DFT results

According to DFT (r2SCAN), TiPd3Zn2 (space group P4/mmm) has an unscreened intraband plasma energy of 4.77 eV, a smallest principal Drude plasma energy ħω_p of 4.54 eV, a lowest plasmon energy ħω_pl of 11.30 eV, a plasmonic FOM (−Re ε/Im ε) at 633 nm of 0.30, a solar absorptance of an opaque sample of 39 % and a visible transmittance T$_{vis}$ at a film thickness of 10 nm of 28 %.
At the vdW-DF2 level, AlTlPAs (space group Cm) (remark: doubtful: it includes the strain energy of another functional's geometry) shows an enthalpy of formation of -0.18 eV per atom.
At the r2SCAN+rVV10 level, Cr(110) on YF3(111) (β-YF3 structure) (remark: this method failed a lab check: a work of adhesion's change between two substrates) shows an interfacial work of separation of 1.01 J/m^2, a min(W$_{sep}$, 2γ_metal) of 1.01 J/m^2 and a contact angle θ of 133 degrees.
According to PET-MAD-S 1.6 (machine-learned potential), CuAg$_{2}$Pt$_{3}$ (space group P-3m1) (remark: without LO-TO splitting) has an ω$_{max}$(Γ) of 236 cm^-1.
According to DFT (r2SCAN), La2Si2O7 (space group P21/c) has a calculated band gap of 5.16 eV.
At the DFT (r2SCAN) level, AlIr$_{2}$TaY (space group I-4m2) shows a calculated E$_{g}$ (with SOC) of 0.00 eV.
At the PET-OMAD-S (machine-learned potential) level, SnIn$_{2}$Se (space group I-42d) shows a lowest ω$_{opt}$(Γ) (< 0 if imaginary) of 31.53 cm^-1, a Tr(κ$_{L}$)/3 at 300 K of 2.608 W/(m·K), an in-plane (⊥ c) lattice thermal conductivity at 300 K of 2.702 W/(m·K), a κ$_{L}$ along the c axis at 300 K of 2.421 W/(m·K) and a Tr(κ$_{L}$)/3 at 300 K with zero isotopic mass variance of 2.624 W/(m·K).
At the DFT (r2SCAN) level, ordered Mg$_{0.75}$Hg$_{0.25}$ (space group P6$_{3}$/mmc) shows an ε″ (interband, 3 eV) of 11 and an ε″ (interband, 5 eV) of 1.7.
According to DFT (r2SCAN), Ga$_{2}$Fe$_{3}$Mn$_{4}$ (space group P-1) has an enthalpy of formation of -0.06 eV per atom.
At the DFT (r2SCAN) level, Au$_{2}$Nb (space group P6/mmm) (at 12 GPa) (remark: without LO-TO splitting) shows an ω$_{max}$(Γ) of 192 cm^-1.
According to r2SCAN+rVV10, Cd$_{2}$SrCs$_{2}$Te$_{4}$ (space group C2/m) has a calculated band gap of 1.92 eV.
At the DFT (r2SCAN) level, Sr$_{5}$Si$_{4}$ (space group C2/m) shows an average Sr Bader charge of 1.27 e and an average Si Bader charge of -1.58 e.
At the r2SCANh level, Al$_{2}$GeTe (space group I-42d) (remark: without LO-TO splitting) shows an ω$_{max}$(Γ) of 392 cm^-1.
According to SOGGA, neutral Te on the S site (site 3 of 3) in ordered MoVS$_{1.5}$Te$_{2.5}$ (space group P3m1) (36-atom cell, from the pure elements) (remark: doubtful: it includes the strain energy of another functional's geometry) has an E$_{form}$ of 0.40 eV.
At the DFT (r2SCAN) level, ordered ZnTe$_{0.2}$Se$_{0.8}$ (space group R3m) shows a convex hull distance ΔE$_{hull}$ of 20 meV atom⁻¹, a crystal binding energy relative to isolated atoms of 2.75 eV per atom, a ρ of 5.36 g/cm3 and a formation energy per atom including spin-orbit coupling of -0.771 eV per atom.
At the r2SCAN+rVV10 level, CuZn(110) on LaAlO$_{3}$(10−10) (remark: this method failed a lab check: a work of adhesion's change between two substrates) shows an interfacial work of separation of 0.79 J/m^2, a min(W$_{sep}$, 2γ_metal) of 0.79 J/m^2 and a contact angle θ of 121 degrees.